Calculated properties

At the r²SCAN level, a dilute Ga solute in TaRhGe (space group Pnma) (remark: it replaces Ge) shows a ΔH_soln (at solute saturation) of 0.45 eV and a volume change of 0.2 Å³ per solute atom. At the r²SCAN level, a dilute Al dopant in Li15Pd4 (space group I-43d) (remark: it replaces Li) shows a ΔH_soln (at solute saturation) of 0.26 eV and a volume change of -0.6 Å³ per solute atom. At the r²SCAN level, a dilute Zn dopant in δ-tungsten mononitride (remark: it replaces W) shows a ΔH_soln (at solute saturation) of -0.91 eV and a volume change of -0.7 Å³ per solute atom. According to r²SCAN, a dilute Mo solute in Cu3AsSe4 (space group I-42m) (remark: it replaces As) has a ΔH_soln (at solute saturation) of 1.14 eV, a volume change of -1.1 Å³ per solute atom and an impurity moment μ_imp of 0.6 μB. According to r²SCAN, a dilute Al dopant in Pd8Te (space group I4/mmm) (remark: it replaces Te) has a ΔH_soln (at solute saturation) of 0.05 eV and a volume change of -7.7 Å³ per solute atom. According to r2SCAN+rVV10, a dilute Hf solute in LaScSb (space group I4/mmm) (remark: it replaces Sc) has a ΔH_soln (at solute saturation) of 0.65 eV, a volume change of -3.0 Å³ per solute atom and an impurity moment μ_imp of 0.6 μB. At the r²SCAN level, a dilute Sn dopant in NiRhP (space group P4/nmm) (remark: it replaces P) shows a ΔH_soln (at solute saturation) of 0.98 eV and a volume change of 10.5 Å³ per solute atom. At the r²SCAN level, a dilute Al dopant in rock-salt zirconium mononitride (remark: it replaces Zr) shows a ΔH_soln (at solute saturation) of 1.74 eV and a volume change of -5.8 Å³ per solute atom. According to r²SCAN, a dilute Ga solute in Ir2Si (space group Pnma) (remark: it replaces Si) has a ΔH_soln (at solute saturation) of -0.09 eV and a volume change of 1.6 Å³ per solute atom. At the r²SCAN level, a dilute Cu dopant in Mo2RuB2 (space group Pnnm) (remark: it replaces Ru) shows a ΔH_soln (at solute saturation) of 0.66 eV and a volume change of -1.5 Å³ per solute atom. At the r²SCAN level, a dilute Mn dopant in La2Rh3Au4 (space group Fmmm) (remark: it replaces Rh) shows a ΔH_soln (at solute saturation) of 0.30 eV, a volume change of 0.8 Å³ per solute atom and an impurity moment μ_imp of 4.0 μB. According to r2SCAN+rVV10, a dilute Ni dopant in 1T-vanadium(IV) sulfide (space group P-3m1) (remark: it replaces V) has a ΔH_soln (at solute saturation) of 0.54 eV, a volume change of 0.2 Å³ per solute atom and an impurity moment μ_imp of 0.3 μB.